Computed values

According to r2SCAN+D3(BJ), V substituting for Ta (site 2 of 2) in 6R-TaS2 [R3m] (1 in 8) has a density of electronic states g(E) within roughly 0.4 eV on either side of the Fermi level of 0.363 states/eV per atom, a near-E_F spin polarization of -4.33 %, a net spin magnetic moment per cell of 2.298 μB and a largest local spin magnetic moment μ_spin of 1.635 μB.
According to DFT-PBEsol, ruthenium-site cobalt (CoRu) in AsMnRu2 [Fm-3m] (1 out of 16) has a density of electronic states g(E) within roughly 0.4 eV on either side of the Fermi level of 0.589 states/eV per atom, a near-E_F spin polarization of 71.75 %, a net spin magnetic moment per cell of 32.62 μB and a largest local spin magnetic moment μ_spin of 3.304 μB.
At the OFR2 level, NbSi2Ti3 [Cmcm] shows a density of electronic states g(E) within roughly 0.4 eV on either side of the Fermi level of 0.596 states/eV per atom.
According to DFT (r2SCAN), silicon-site aluminum (AlSi) in Si2Ta2Ti [P4/mbm] (1 out of 12) has a density of electronic states g(E) within roughly 0.4 eV on either side of the Fermi level of 0.287 states/eV per atom.
At the HSEsol level, GdIr2Si2 [I4/mmm] (-1% biaxial strain in the (001) plane) shows a density of electronic states g(E) within roughly 0.4 eV on either side of the Fermi level of 0.246 states/eV per atom, a largest local spin magnetic moment μ_spin of 7.143 μB, a strain energy E_s of 4.567 meV/atom and a mean in-plane stress (negative in compression) of -4.569 GPa.
At the DFT-PBEsol level, ordered Cd0.25Hg0.75BiAs [P3m1] shows a density of electronic states g(E) within roughly 0.4 eV on either side of the Fermi level of 0.362 states/eV per atom, a Voigt–Reuss–Hill shear modulus of 16.24 GPa, an E_VRH of 43.07 GPa, a stiffness matrix element C11 of 72.87 GPa, a stiffness matrix element C12 of 22.03 GPa and a stiffness matrix element C13 of 33.60 GPa.
At the hybrid DFT (HSE06) level, aluminum-site indium (InAl) in Al4CoFe2 [I4/mmm] (1 out of 16) (remark: doubtful: the average over energy may be far from the value at the Fermi level itself, and can even change the other way) shows a density of electronic states g(E) within roughly 0.4 eV on either side of the Fermi level of 0.277 states/eV per atom.
According to r2SCAN+SOC, ordered Hf0.5Zr0.5Nb2N [P4mm] ((1+1) SL) has a density of electronic states g(E) within roughly 0.4 eV on either side of the Fermi level of 0.774 states/eV per atom.
At the MS-B86bl level, a neutral Ti vacancy (site 3 of 3) in Ti5Cu3 [P4/mmm] (32-atom cell) shows a density of electronic states g(E) within roughly 0.4 eV on either side of the Fermi level of 1.067 states/eV per atom.
According to DFT-PBEsol, AlLu [Pm-3m] has a density of electronic states g(E) within roughly 0.4 eV on either side of the Fermi level of 0.445 states/eV per atom and a highest zone-center phonon frequency of the computed cell of 267.2 cm⁻¹.
At the optB88-vdW level, Mo2Se5Te3VW [Pm] (remark: doubtful: the average over energy may be far from the value at the Fermi level itself, and can even change the other way) shows a density of electronic states g(E) within roughly 0.4 eV on either side of the Fermi level of 0.420 states/eV per atom.
At the DFT (r2SCAN) level, ordered Ba0.5Ca0.5Mo2O4 [Amm2] shows a density of electronic states g(E) within roughly 0.4 eV on either side of the Fermi level of 0.303 states/eV per atom, a highest zone-center phonon frequency of the computed cell of 609.6 cm⁻¹ and a CaMo2O4–BaMo2O4 mixing energy (Cmcm endmembers as reference) of 2.326 meV/atom.